Q: What does PBE give for In2PAs [R3m]?
A: The volume of the conventional unit cell (hexagonal axes) is 336.2 Å³, the number of formula units Z is 3 and the volume per atom is 28.01 Å³.

Task: estimate the r²SCAN+rVV10 result for Sc5BiSb4 [I4/m].
Answer: conventional cell volume 509.4 Å³, number of atoms in the cell 20 and volume per atom 25.47 Å³

Q: What does r2SCAN give for BaSrScGaO5 [C2]?
A: The unit cell volume is 531.4 Å³, the number of formula units Z is 4 and the volume per atom is 14.76 Å³.

Task: estimate the rigid-ion Morse (force field) result for Fe2GeO5 [Cmcm].
Answer: volume of the unit cell 338.6 Å³ and number of formula units Z 4

Q: What does r2SCAN give for Hf4Sb2H [I4/mmm]?
A: The unit cell volume is 265.4 Å³ and the number of atoms in the cell is 14.

Q: What does CHGNet 0.3.0 (machine-learned potential) give for hcp Cu?
A: The unit cell volume is 23.62 Å³ and the number of atoms in the cell is 2.

Task: estimate the r2SCAN result for Ba2Au2Si [Cmcm].
Answer: unit cell volume (Z = 4) 598.2 Å³

Task: estimate the PBEsol result for PdPt6Sn4 [P3m1].
Answer: volume of the conventional unit cell (Z = 1) 194.0 Å³ and volume per atom 17.63 Å³

Task: estimate the PBEsol result for Pt2IrCu3 [P4/mmm].
Answer: cell volume 78.75 Å³, number of atoms in the cell 6 and volume per atom 13.12 Å³

Q: What does PET-MAD-S 1.6 (machine-learned potential) give for RbCdIrI4Cl2 [C2]?
A: The cell volume (18 atoms) is 671.2 Å³ and the volume per atom is 37.29 Å³.

Task: estimate the PET-OMAD-S (machine-learned potential) result for BaSrSi4 [I-4m2].
Answer: volume of the conventional unit cell 280.9 Å³ and number of formula units Z 2

Q: What does rev-vdW-DF2 give for HgTeWO6 [P-421m]?
A: The unit cell volume is 260.3 Å³ and the number of formula units Z is 2.